DFT results

Bi$_2$Te$_2$SeS [P$\bar{1}$]
functional: rev-vdW-DF2
formation energy from the elements: -0.2 eV/atom

Rb$_2$TlSbO$_4$ [I$\bar{4}$]
functional: r²SCAN
formation energy from the elements: -1.4 eV/atom

Ti-Co-Al compound Ti$_2$CoAl$_8$ [P4/mmm]
functional: LDA
formation energy from the elements: -0.4 eV/atom

Ag-Pb compound Ag$_7$Pb [Fm$\bar{3}$m]
functional: SCAN+rVV10
formation energy from the elements: 0.1 eV/atom

SrCaZr$_3$O$_8$ (strontium calcium zirconium oxide) [Cm]
functional: LDA
remark: doubtful: it includes the strain energy of another functional's geometry
formation energy from the elements: -3.7 eV/atom

AcCoSi [P213]
functional: r²SCAN
formation energy from the elements: -0.5 eV/atom

Ag16BiAl7B8Se32 [P1, no. 1]
functional: r2SCANh
formation energy from the elements: -0.4 eV/atom

ScTiN2 [Fd-3m]
functional: r²SCAN
formation energy from the elements: -2.1 eV/atom

KLi$_3$O$_2$ (potassium lithium oxide) [P2$_1$/c]
functional: r²SCAN
formation energy from the elements: -1.7 eV/atom

CuInMo$_2$O$_8$ (copper indium molybdenum oxide) [C2/c]
functional: r²SCAN
formation energy from the elements: -1.9 eV/atom

Ca-Cu compound Ca$_7$Cu$_3$ [P6$_3$mc]
functional: r²SCAN
formation energy from the elements: 0.0 eV/atom

RbF5 [I41/amd]
functional: optB88-vdW
formation energy from the elements: -1.2 eV/atom

MgZnSn$_2$P$_3$Sb [P1]
functional: SevenNet-0 (machine-learned potential)
formation energy from the elements: -0.2 eV/atom

Ti-In-Sn compound Ti$_6$InSn [Pmm2]
functional: HSE06
remark: doubtful: it includes the strain energy of another functional's geometry
formation energy from the elements: -0.2 eV/atom

Ir4GeSi [P4/mmm]
functional: HSE06
formation energy from the elements: -0.4 eV/atom

cubic UO$_2$
functional: HSEsol
formation energy from the elements: -3.8 eV/atom
measured: formation enthalpy = -1085 kJ/mol (uraninite, 298.15 K, combustion calorimetry)